With r2SCAN+rVV10, we obtain for RbK3Ni2C4 (P-3m1, no. 164) a calculated band gap E_g of 0.33 eV.